{"compound": "Mn2Sn3O8", "space_group": "P63mc, #186", "system": "temperature: 300", "method": "Boltzmann equation in r²SCAN+U", "remark": "without scattering by spins", "isotropically averaged lattice contribution to the thermal conductivity at room temperature (DFT+U, r2SCAN functional) [W/m-K]": 8.51, "lowest directional κ_L at room temperature (r2SCAN+U, phonon BTE) [W/m-K]": 5.13, "κ_lat anisotropy ratio (max/min) at room temperature from BTE calculations using r2SCAN with a Hubbard U correction": 1.99}